Q: What does DFT-PBE give for a N$_{2}$NbZr(10$\bar{1}$4) slab (R$\bar{3}$m)?
A: The γ$_{surf}$ is 1.21 J m⁻².

Task: estimate the DFT-r2SCAN result for the (11-20) surface of NiAs-type BeTe (P63/mmc).
Answer: γ$_{surf}$ 0.05 J m⁻²

Task: estimate the PET-OMat-S (machine-learned potential) result for a NbRu$_{2}$Ta(100) slab (P2/m) (4.5 Å film).
Answer: γ$_{surf}$ 2.01 J m⁻²

Q: What does r2SCAN+rVV10 give for a half-Heusler RhSbZr(331) slab (remark: may be polar)?
A: The γ$_{surf}$ is 2.12 J m⁻².

Task: estimate the r2SCAN+rVV10 result for a CPV$_{2}$ MAX phase(10$\bar{1}$3) slab (P6$_{3}$/mmc).
Answer: γ$_{surf}$ 2.45 J m⁻²

Task: estimate the DFT-PBE result for a Pt$_{2}$Zn(001) slab (I4/mmm).
Answer: γ$_{surf}$ 1.61 J m⁻²

Q: What does SevenNet-0 (machine-learned potential) give for a CGeSi$_{2}$(10$\bar{1}$0) slab (P6$_{3}$mc) (5.9 Å film)?
A: The γ$_{surf}$ is 0.60 J m⁻².

Task: estimate the SevenNet-l3i5 (machine-learned potential) result for the (010) surface of Ba2LaNbO6 (C2/m) (9.2 Å film).
Answer: γ$_{surf}$ 0.99 J m⁻²

Task: estimate the DFT-r2SCAN result for a LiMgO$_{12}$Ta$_{4}$(100) slab (Pmmm).
Answer: γ$_{surf}$ 1.02 J m⁻²

Q: What does r2SCAN+rVV10 give for the (0001) surface of Lu3SbS6 (R3)?
A: The γ$_{surf}$ is 0.49 J m⁻².

Q: What does r2SCAN+rVV10 give for a GaHf$_{2}$(211) slab (I4/mcm)?
A: The γ$_{surf}$ is 2.18 J m⁻².

Q: What does DFT-r2SCAN give for the (110) surface of Nb4BeAs (P4/mcc)?
A: The γ$_{surf}$ is 2.40 J m⁻².

Task: estimate the r2SCAN+rVV10 result for a BaCsPt$_{4}$(110) slab (F$\bar{4}$3m).
Answer: γ$_{surf}$ 1.08 J m⁻²

Task: estimate the r2SCAN+rVV10 result for a Cd$_{2}$I$_{3}$(0001) slab (P$\bar{3}$m1).
Answer: γ$_{surf}$ 0.10 J m⁻²

Task: estimate the r2SCAN+rVV10 result for a Bi$_{4}$ThY(111) slab (P4mm).
Answer: γ$_{surf}$ 0.76 J m⁻²

Q: What does DFT-r2SCAN give for a rutile titanium dioxide(100) slab (P4$_{2}$/mnm) (4.6 Å film) (remark: doubtful: it includes the strain energy of another functional's geometry)?
A: The γ$_{surf}$ is 0.91 J m⁻².
Measurements on TiO2 (rutile, P42/mnm) find a mean surface energy of 2.2 J/m² (anhydrous surface).

Task: estimate the DFT-PBE result for a RuY$_{2}$(100) slab (I4/mcm).
Answer: γ$_{surf}$ 0.89 J m⁻²

Task: estimate the DFT (LDA) result for a (11$\bar{2}$0)-oriented surface of breithauptite (nickel antimonide) (P6$_{3}$/mmc) (5.9 Å film) (remark: doubtful: it includes the strain energy of another functional's geometry).
Answer: γ$_{surf}$ 1.31 J m⁻²

Task: estimate the EAM (force field) result for a TaW$_{2}$(001) slab (Fmmm) (13.5 Å film).
Answer: γ$_{surf}$ 2.52 J m⁻²

Q: What does DFT-PBE give for the (110) surface of CrSi2 (I4/mmm) (no spin)?
A: The γ$_{surf}$ is 2.02 J m⁻².

Q: What does DFT-PBEsol give for a CoMo$_{2}$(101) slab (I4/mcm) (9.2 Å film)?
A: The γ$_{surf}$ is 3.31 J m⁻².

Q: What does DFT-PBE give for a BaCuP(10$\bar{1}$3) slab (P6$_{3}$/mmc)?
A: The γ$_{surf}$ is 0.73 J m⁻².

Q: What does DFT-PBEsol give for a Bi$_{2}$Tl(11$\bar{2}$0) slab (P6/mmm) (14.4 Å film) (remark: doubtful: it includes the strain energy of another functional's geometry)?
A: The γ$_{surf}$ is 0.32 J m⁻².

Q: What does DFT-r2SCAN give for a CaPtZn(101) slab (Pnma)?
A: The γ$_{surf}$ is 0.92 J m⁻².